DFT results

CaN2O8Zr (#147) by LDA (remark: doubtful) => conduction-band effective mass 4.74 m_0
(10-1)-oriented GdPb11SbTe17 surface (#1) by r2SCAN+rVV10 => surface formation energy 0.4 J m-2
rubidium rhenium oxide RbReO4 (#88) by r²SCAN (remark: without LO-TO splitting) => highest-frequency Γ mode without LO–TO splitting 999 cm-1
Cs2ScInI6 (Fm-3m) by r2SCAN+rVV10 => conduction-band density-of-states effective mass 10 m_0, effective density of states for electrons at room temperature 8.2e+20 cm⁻³, ΔE to next CB 0.00 eV, effective mass of a hole (m*h) 0.58 m_0, DOS effective mass m*_DOS (holes) 1.3 m_0, effective DOS Nv (T = 300 K) 3.9e+19 cm⁻³
As2SSe2 (#12) by HSE06 + spin-orbit coupling => ratio of electrical conductivity to relaxation time along the highest-conductivity axis at 600 K without doping 0.00012 ×10¹⁸ per Ω m s, ratio of electrical conductivity to relaxation time along the highest-conductivity axis at 900 K without doping 0.011 ×10¹⁸ per Ω m s, intrinsic conductivity per relaxation time σ/τ at 600 K along the second most conductive axis 6.1e-05 ×10¹⁸ per Ω m s, intrinsic conductivity per relaxation time σ/τ at 900 K along the second most conductive axis 0.0050 ×10¹⁸ per Ω m s, undoped σ/τ along the least conducting axis at 600 K 1.4e-05 ×10¹⁸ per Ω m s, undoped σ/τ along the least conducting axis at 900 K 0.0012 ×10¹⁸ per Ω m s
F2FeO8P2V (#2) by r2SCAN+U (remark: without LO-TO splitting) => highest-frequency Γ mode without LO–TO splitting 1131 cm-1
ordered Ge0.9Si0.1 (#82) by HSE06 => harmonic average of the effective mass of holes over crystal directions 0.093 m_0
half-Heusler GeHfPt by r²SCAN => energy above the convex hull 0.0 meV atom⁻¹, cohesive energy 6.38 eV per atom, mass per unit volume 12.82 g/cm3, ΔEf with SOC -1.072 eV per atom
sodium calcium phosphide NaCaP (#216) by r2SCAN+rVV10 => shear modulus G 26 GPa, Young's modulus of elasticity 65 GPa
LaSc2In2Ga intermetallic (#139) by r2SCAN+SOC => DOS near EF (about ±0.4 eV) 0.625 states/eV per atom, enthalpy of mixing ΔH_mix from the P4/mmm end members LaSc2In3 and LaSc2Ga3 23.91 meV atom⁻¹
FTeY (#186) by PBEsol+D3(BJ) => harmonic average of the effective mass of holes over crystal directions 0.574 m_0, Hill shear modulus 22.21 GPa, Young's modulus (Voigt–Reuss–Hill average) 60.00 GPa, elastic constant C11 104.8 GPa, elastic constant C12 47.62 GPa
titanium rhodium nickel boride Ti2Rh4Ni2B (#139) by SevenNet-l3i5 (machine-learned potential) => volume 13 Å³ per atom
K2SnSbH (P21/m) by r2SCAN+rVV10 => average atomic basin volume of potassium from Bader analysis 23.9 Å3, average atomic basin volume of tin from Bader analysis 39.7 Å3, average atomic basin volume of antimony from Bader analysis 54.9 Å3, average atomic basin volume of hydrogen from Bader analysis 13.8 Å3
Mg3SbP (R3c) by r²SCAN => volume 23 Å³ per atom
Pt7Cu3 (C2/m) by r²SCAN => CIELAB lightness L* 88, CIE 1976 a* coordinate -1, b* 5, C* (CIELAB color) 5
tantalum tungsten rhenium phosphide TaW2ReP4 (#5) by WC => DOS near EF (about ±0.2 eV) 0.427 states/eV per atom